Rb2CdGeSe4 (C2) by SevenNet-0+D3(BJ) (machine-learned potential) (remark: doubtful: it relaxed to a cell whose proportions differ from the given one's by over 8%) → unit-cell volume 1491 Å³, number of atoms in the cell 48
Ti3SnO8 (Cmmm) by hybrid DFT (HSE06) → cell volume V (Z = 2) 257.5 Å³
Ca3GeSi2O9 (P-1) by hybrid DFT (HSE06) → cell volume V 411.9 Å³, number of atoms in the cell 30, volume per atom 13.73 Å³
Ti2CoIrAs2 (P-4m2) by hybrid DFT (HSE06) → cell volume (6 atoms) 93.10 Å³
Zn4SSeTe2 (P3m1) by Stillinger-Weber (force field) → unit cell volume (16 atoms) 398.9 Å³, volume per atom 24.93 Å³
Na2Cr3Si2O8 (I4) by r²SCAN+U → unit cell volume 367.2 Å³, number of atoms in the cell 30
BaBeSi (Pnma) by DFT (LDA) → conventional cell volume (12 atoms) 287.6 Å³
AsSO3F (P21/m) by DFT (LDA) → unit cell volume 175.7 Å³, number of atoms in the cell 12
Pb2CdI6 (P-31m) by CHGNet 0.3.0+D3(BJ) (machine-learned potential) → conventional cell volume 358.2 Å³, number of formula units Z 1, volume per atom 39.80 Å³
Ba2SnZrO6 (P4/mmm) by DFT (PBE) → conventional cell volume (10 atoms) 149.2 Å³
alpha-WB (I41/amd) by DFT (r2SCAN) → cell volume V (16 atoms) 165.4 Å³, volume per atom 10.34 Å³
ZrW2O7 (P21/c) by r²SCAN+rVV10 → cell volume (80 atoms) 932.8 Å³, volume per atom 11.66 Å³
ε-InSe (P-6m2) by PBE+D3(BJ) → cell volume 233.6 Å³, number of formula units Z 4
Hf2TaRu (P4/mmm) by DFT (r2SCAN) → volume of the unit cell 73.52 Å³, number of atoms in the cell 4
MgZn7O8 (P3m1) by SevenNet-l3i5 (machine-learned potential) → conventional cell volume 198.3 Å³, number of atoms in the cell 16
PtNiSiGe (P21) by DFT (LDA) → volume of the unit cell (16 atoms) 220.8 Å³, volume per atom 13.80 Å³